At the PET-OMat-S (machine-learned potential) level, hexagonal CuBaSb [P63/mmc] shows a unit cell volume of 177.3 Å³, a number of atoms in the cell of 6 and a volume per atom of 29.56 Å³.
At the PBEsol level, trigonal ordered ZnZr0.5Ti0.5N2 [P3m1] shows a unit cell volume of 90.24 Å³ and a number of atoms in the cell of 8.
At the PBEsol level, IrNi2Pt2Al5 [Cm] shows a unit cell volume of 286.6 Å³ and a number of formula units Z of 2.
At the r2SCAN+U level, monoclinic MnGeF4 [C2/c] shows a unit cell volume (Z = 4) of 328.1 Å³ and a volume per atom of 13.67 Å³.